We ran r²SCAN on CeFe4As12 (Im-3) and found that its total magnetic moment per atom is 0.00 μ_B/atom.

When K2Si4O9 (P-3) is calculated with r²SCAN+rVV10, the total magnetic moment per atom is 0.00 μ_B/atom.

When YMgCI (P-3m1) is calculated with HSE06+D3, the total magnetic moment per atom is 0.00 μ_B/atom.

When PbLu2Se4 (Cmmm) is calculated with r²SCAN+rVV10, the total magnetic moment per atom is 0.00 μ_B/atom.

When ReTcZn (P-3m1) is calculated with r²SCAN, the total magnetic moment per atom is 0.00 μ_B/atom.

We ran r²SCAN on Ti2CN (Pmmn) and found that its total magnetic moment per atom is 0.00 μ_B/atom.

When alpha-TiNBr is calculated with r²SCAN+rVV10, the total magnetic moment per atom is 0.00 μ_B/atom.

When ScNiAs (P-62m) is calculated with GGA-PBE, the total magnetic moment per atom is 0.00 μ_B/atom.

We ran r²SCAN on CoNiSi4 (P4/mmm) and found that its total magnetic moment per atom is 0.00 μ_B/atom.

When SrZnSb2 (P2_1/m) is calculated with r²SCAN+rVV10, the total magnetic moment per atom is 0.00 μ_B/atom.

When TiV2O7 (P63/mmc) is calculated with r²SCAN, the total magnetic moment per atom is 0.00 μ_B/atom.

When PCl5 (Pbcm) is calculated with r²SCAN+D4, the total magnetic moment per atom is 0.00 μ_B/atom.

We ran r²SCAN+rVV10 on Fr2NaSbI6 (I4/m) and found that its total magnetic moment per atom is 0.00 μ_B/atom.

When Gd2Ir6Cu6Zn5 (R-3m) is calculated with r²SCAN, the total magnetic moment per atom is 0.74 μ_B/atom.

We ran r²SCAN on TlLuSe2 (R-3m) and found that its total magnetic moment per atom is 0.00 μ_B/atom.

We ran r²SCAN+U on LiMnVO4 (I-4) and found that its total magnetic moment per atom is 0.00 μ_B/atom.